DFT results

Within HSE06+D3, In1 S3 Sm1 in P2₁/m, monoclinic (remark: 4f moments left out) is found to have a total magnetic moment of 0.00 μB/formula unit.

Cu1 Ge2 Li2 in I4₁/amd, tetragonal was studied in r2SCAN, where its net magnetic moment equals 0.00 μB/formula unit.

Within r2SCAN, cubic Cu₃B₇O₁₃Cl boracite is found to have a total spin moment per formula unit of 0.00 μB.

Within r2SCAN+U, Cr2 F12 K3 Mg2 in C2/c, monoclinic (remark: the magnetic order is undecided) is found to have a magnetic moment of 7.00 μB per formula unit.

Within PBEsol, Mn1 Nb1 Se5 in P2₁/m, monoclinic (remark: not the ground state) is found to have a magnetic moment of 3.60 μB/formula unit.

Cd1 Cu2 Nd2 in Immm, orthorhombic was studied in SCAN+rVV10 (remark: another spin order may be lower), where its net magnetic moment equals 7.24 μB per formula unit.

Within PBEsol, Y2MnAl3 in R-3m is found to have a total magnetic moment of 2.86 μB per formula unit.

Within r2SCAN+rVV10, Cs2 F5 O1 Sb1 in Cm, monoclinic is found to have a net magnetic moment of 0.00 μB per formula unit.

Within PBEsol, MnIn in P4/mmm (remark: other calculations of this phase find no net moment) is found to have a net moment per formula unit of 2.77 μB.

Cd1 Po1 in F4̄3m, cubic was studied in r2SCAN+rVV10, where its magnetic moment per formula unit equals 0.00 μB.

ZnSi4N4 in P21/c was studied in r2SCAN, where its total spin moment equals 0.00 μB/formula unit.

Within r2SCAN, Cs2 F6 Tc1 in P3̄m1, trigonal is found to have a magnetic moment of 0.00 μB per formula unit.

Within rVV10, Np1 Si2 in C2/c, monoclinic is found to have a total magnetic moment of 0.00 μB/formula unit.

Al30 Hf1 Nb3 Ta2 Zr4 in I4mm, tetragonal was studied in PBEsol, where its magnetic moment equals 0.00 μB/formula unit.

Al2 Hf1 Mn3 in P4/mmm, tetragonal was studied in LDA (remark: another spin order may be lower), where its total magnetic moment equals 5.3 μB/formula unit.

YRuO3 in Pnma was studied in MS-PBEl (remark: other calculations of this phase find no net moment), where its magnetic moment equals 1.0 μB/formula unit.

Within r2SCAN, B18 Mn1 Ti8 in R3̄m, rhombohedral is found to have a net moment per formula unit of 3.37 μB.

Within r2SCAN, F7 Ga1 Mg1 Na2 in Imma, orthorhombic is found to have a magnetic moment of 0.00 μB per formula unit.

Fe1 Ni2 O6 Pd1 in R3, rhombohedral was studied in r2SCAN, where its magnetic moment equals 0.00 μB/formula unit.

Within LDA, Al1 Ga1 Ge2 Mn2 in Imma, orthorhombic (remark: another spin order may be lower) is found to have a net magnetic moment of 2.85 μB/formula unit.

Within r2SCAN, B3 Ni4 in C2/c, monoclinic is found to have a net magnetic moment of 0.00 μB per formula unit.

Cr1 Ge4 in Im3̄m, cubic was studied in r2SCAN, where its magnetic moment equals 0.00 μB/formula unit.

Within r2SCAN, B2 O7 Si2 in P321, trigonal is found to have a net moment of 0.00 μB/formula unit.

Within r2SCAN, Cr1 Rh2 Ti3 in P4/mmm, tetragonal is found to have a net moment m per formula unit of 0.5 Bohr magnetons.

Cs4 O4 Rh1 in C2/m, monoclinic was studied in M06-SX (remark: another spin order may be lower), where its magnetic moment equals 3.00 μB/formula unit.

beta-LiGaO₂ was studied in PBE, where its total magnetic moment per formula unit equals 0.00 μB.

ScRh2F9 in P321 was studied in r2SCAN, where its magnetic moment equals 0.00 μB per formula unit.

Cl6 K3 Si1 in P1̄, triclinic was studied in r2SCAN+rVV10, where its total magnetization equals 0.00 μB per formula unit.

As2TeSeS in P21/m was studied in optB86b-vdW, where its total magnetic moment equals 0.00 μB per formula unit.

Within r2SCAN+rVV10, K2PtTe in Cmcm is found to have a magnetic moment of 0.00 μB per formula unit.

Al1 Ba4 Fe1 Nb2 O12 in Amm2, orthorhombic was studied in vdW-DF-cx (remark: another spin order may be lower), where its magnetic moment equals 5.0 μB per formula unit.

Within r2SCAN, Al1 O5 Sc1 Si1 in Pna2₁, orthorhombic is found to have a total magnetic moment of 0.00 μB per formula unit.